## TiTaN2 [#194]
DFT-r2SCAN results
remark: the magnetic order is undecided
total spin moment: 0.4 μB per formula unit

## ZrTi5Al3 [P63/mcm]
DFT-r2SCAN results
net magnetic moment: 0.00 μB/formula unit

## Fe3In4 [C2/m]
DFT-r2SCAN results
remark: another spin order may be lower
total spin moment per formula unit: 7.50 μB

## Co2AgCu2 [#12]
DFT-PBEsol results
remark: another spin order may be lower
net moment: 3.31 μB/formula unit

## CuSnO3 [Pnma]
DFT (LDA) results
remark: another spin order may be lower
total magnetic moment per formula unit: 1.00 μB

## Mo3CrN4 [#166]
WC results
remark: doubtful; another spin order may be lower
magnetic moment: 2.73 μB/formula unit

## LiRh4Al3 [#139]
DFT-r2SCAN results
net moment per formula unit: 0.00 μB

## CuInTe2 [I-42d]
HSEsol results
magnetic moment: 0.00 μB/formula unit

## Nb3Ru5 [#65]
DFT-PBE results
net magnetic moment: 0.00 μB per formula unit

## LuZn3WN5 [#4]
DFT-r2SCAN results
total spin moment: 0.00 μB per formula unit

## RuPoBr6 [C2]
r²SCAN+rVV10 results
total spin moment: 0.00 μB per formula unit

## Ru4Co2PdNi [#38]
DFT-HSE06 results
remark: another spin order may be lower
net magnetic moment per formula unit: 10.10 μB

## alpha-magnesium sulfate
r²SCAN+rVV10 results
total magnetic moment per formula unit: 0.00 μB

## Mo2VSe6 [#8]
BEEF-vdW results
remark: another spin order may be lower
net magnetic moment: 0.63 μB/formula unit

## Th3Mo2Os5 [#166]
DFT-r2SCAN results
remark: the magnetic order is undecided
total spin moment per formula unit: 0.47 μB

## ScUS3 [#63]
DFT-r2SCAN results
magnetic moment: 0.00 μB/formula unit